DFT results

[PBEsol+DMFT] NbAg4 (space group I4/m), -1% biaxial strain in the (001) plane: Sommerfeld coefficient γ = 17.465 mJ/(mol K²)
[r²SCAN] YB (space group P4/mmm, #123): distance to the convex hull = 97 meV atom⁻¹, atomization energy per atom = 5.53 eV per atom, total DOS at the Fermi energy = 0.35 per eV per atom, γ_bare = 1.64 mJ/(mol K²), calculated density = 4.47 g/cm³
[PET-MAD, harmonic, at constant volume, on a structure that the potential relaxed and DFT didn't] Ta6ScGe (space group Cmcm, #63): harmonic phonon heat capacity at 298 K calculated with a machine-learned potential = 192.8 J/(mol K)
[r²SCAN] Pd5Zr2Hf (space group Pbam, #55): distance to the convex hull = 76 meV atom⁻¹, atomization energy per atom = 5.49 eV per atom, total DOS at the Fermi energy = 0.62 per eV per atom, γ_bare = 11.60 mJ/(mol K²), calculated density = 10.62 g/cm³, spin-orbit-corrected formation energy per atom = -0.707 eV per atom
[r2SCAN+rVV10] Sr2GeAsP (space group P21/m, #11): distance to the convex hull = 121 meV atom⁻¹, atomization energy per atom = 3.85 eV per atom, total DOS at the Fermi energy = 0.28 per eV per atom, γ_bare = 3.30 mJ/(mol K²), calculated density = 4.36 g/cm³
[r²SCAN] Ru2VTa (space group P4/mmm, #123): distance to the convex hull = 62 meV atom⁻¹, atomization energy per atom = 6.64 eV per atom, total DOS at the Fermi energy = 0.86 per eV per atom, γ_bare = 8.16 mJ/(mol K²), calculated density = 12.39 g/cm³, spin-orbit-corrected formation energy per atom = -0.335 eV per atom
[PBEsol+DMFT] Al2Co4MoTa (space group P4/mmm, #123): Sommerfeld coefficient γ = 62.256 mJ/(mol K²)
[r²SCAN] Ag3Mg4F12 (space group Im-3): distance to the convex hull = 22 meV atom⁻¹, atomization energy per atom = 4.23 eV per atom, total DOS at the Fermi energy = 0.80 per eV per atom, γ_bare = 35.9 mJ/(mol K²), calculated density = 4.61 g/cm³
[r2SCAN+rVV10] CePb2Rb3Se6 (space group C2/m, #12): distance to the convex hull = 33 meV atom⁻¹, atomization energy per atom = 3.69 eV per atom, total DOS at the Fermi energy = 0.56 per eV per atom, γ_bare = 15.8 mJ/(mol K²), calculated density = 5.54 g/cm³, spin-orbit-corrected formation energy per atom = -1.215 eV per atom
[r2SCAN+rVV10] Y5SrTe6 (space group C2/m, #12): distance to the convex hull = 47 meV atom⁻¹, atomization energy per atom = 4.83 eV per atom, total DOS at the Fermi energy = 0.47 per eV per atom, γ_bare = 13.2 mJ/(mol K²), calculated density = 6.00 g/cm³, spin-orbit-corrected formation energy per atom = -1.598 eV per atom
[a learned potential, harmonic, at constant volume, on a structure that the potential relaxed and DFT didn't] Cu3Au-type Pt3Sc: harmonic phonon heat capacity at 298 K calculated with a machine-learned potential = 94.4 J/(mol K)
[r²SCAN] AuCuY2 (space group P21/m, #11): distance to the convex hull = 4 meV atom⁻¹, atomization energy per atom = 4.49 eV per atom, total DOS at the Fermi energy = 0.74 per eV per atom, γ_bare = 7.00 mJ/(mol K²), calculated density = 8.00 g/cm³, spin-orbit-corrected formation energy per atom = -0.621 eV per atom
[r2SCAN+U] CrPO2 (space group P2/c): distance to the convex hull = 444 meV atom⁻¹, total DOS at the Fermi energy = 0.12 per eV per atom, γ_bare = 1.12 mJ/(mol K²), calculated density = 4.28 g/cm³
[PBEsol+DMFT] Al4CoFe3 (space group P4/mmm, #123): Sommerfeld coefficient γ = 33.304 mJ/(mol K²)
[r²SCAN] GaPtNiTi (space group F-43m, #216): distance to the convex hull = 51 meV atom⁻¹, atomization energy per atom = 5.16 eV per atom, total DOS at the Fermi energy = 0.78 per eV per atom, γ_bare = 7.32 mJ/(mol K²), calculated density = 11.07 g/cm³, spin-orbit-corrected formation energy per atom = -0.687 eV per atom
[r²SCAN] Ag3Mg7 (space group C2/m, #12): distance to the convex hull = 22 meV atom⁻¹, atomization energy per atom = 2.18 eV per atom, total DOS at the Fermi energy = 0.26 per eV per atom, γ_bare = 6.1 mJ/(mol K²), calculated density = 4.18 g/cm³
[r²SCAN] YMgFe4 (space group F-43m): distance to the convex hull = 108 meV atom⁻¹, atomization energy per atom = 4.01 eV per atom, total DOS at the Fermi energy = 0.57 per eV per atom, γ_bare = 8.04 mJ/(mol K²), calculated density = 5.95 g/cm³
[PBEsol+DMFT] NbHfSeSTe2 (space group P1, #1): Sommerfeld coefficient γ = 8.532 mJ/(mol K²)
[r2SCAN+rVV10] Ag2TeCl6 (space group R-3, #148): vibrational contribution to the entropy at 50 K = 82.8 J/(mol K), vibrational contribution to the entropy at 100 K = 177.3 J/(mol K), vibrational contribution to the entropy at 200 K = 307.8 J/(mol K), vibrational contribution to the entropy at 298 K = 391.5 J/(mol K), vibrational contribution to the entropy at 600 K = 545.4 J/(mol K), vibrational contribution to the entropy at 1000 K = 658.8 J/(mol K)
[r2SCAN+rVV10] AuF2 (space group Cmce): heat capacity C_v at 50 K = 22.8 J/(mol K), heat capacity C_v at 100 K = 41.7 J/(mol K), heat capacity C_v at 200 K = 60.3 J/(mol K), heat capacity C_v at 298 K = 67.2 J/(mol K), heat capacity C_v at 600 K = 72.6 J/(mol K), heat capacity C_v at 1000 K = 74.1 J/(mol K)
[r²SCAN] RhScBa3O6 (space group R-3c, #167): heat capacity C_v at 50 K = 47 J/(mol K), heat capacity C_v at 100 K = 110 J/(mol K), heat capacity C_v at 200 K = 191 J/(mol K), heat capacity C_v at 298 K = 229 J/(mol K), heat capacity C_v at 600 K = 261 J/(mol K), heat capacity C_v at 1000 K = 270 J/(mol K)
[r²SCAN] Sn4GaPt3Sr2 (space group P-4m2, #115): distance to the convex hull = 39 meV atom⁻¹, atomization energy per atom = 4.41 eV per atom, total DOS at the Fermi energy = 0.39 per eV per atom, γ_bare = 9.1 mJ/(mol K²), calculated density = 9.23 g/cm³, spin-orbit-corrected formation energy per atom = -0.735 eV per atom
[r²SCAN] full-Heusler SnHfNi2: distance to the convex hull = 71 meV atom⁻¹, atomization energy per atom = 5.21 eV per atom, total DOS at the Fermi energy = 0.47 per eV per atom, γ_bare = 4.44 mJ/(mol K²), calculated density = 11.4 g/cm³, spin-orbit-corrected formation energy per atom = -0.474 eV per atom [experiment: Sommerfeld coefficient = 6.36 mJ/(mol K²) (Heusler), density = 11.35 g/cm³ (AlCu2Mn type, powder, X-ray density)]
[r2SCAN+rVV10] melt-quenched amorphous Zn20.5Ge10.7In5.3Sn4.5O58.9 (remark: a learned potential made the glass): vibrational entropy S_vib at 300 K = 2.59 k_B per atom, phonon zero-point energy = 65.9 meV atom⁻¹